Task: estimate the HSE06 with spin-orbit coupling result for Bi2Sn4Se7 [C2/m].
Answer: decrease in the HSE06 bandgap on including SOC 0.00 eV